DFT-PBEsol gives C₄Hf₂NbTi (R3m, No. 160) a density of states within about 0.4 eV of the Fermi level of 0.233 states/eV per atom.